Calculations on Al₃BP₃Sb [P3m1, no. 156] with HSE06 hybrid DFT yield a unit cell volume (8 atoms) of 161.2 Å³ and a volume per atom of 20.15 Å³.

Calculations on BeMgSe₂ [C2, no. 5] with TM yield a unit cell volume of 168.9 Å³, a number of formula units Z of 2 and a volume per atom of 21.11 Å³.